With r2SCAN+rVV10, we obtain for KW₃Te₃ (P6₃/m, No. 176) a plasma energy along the b direction of 0.16 eV, a c-axis plasma frequency of 2.94 eV, a highest plasma frequency ωp in any direction of 2.94 eV and a plasma frequency anisotropy ωp,max/ωp,mid of 9.8.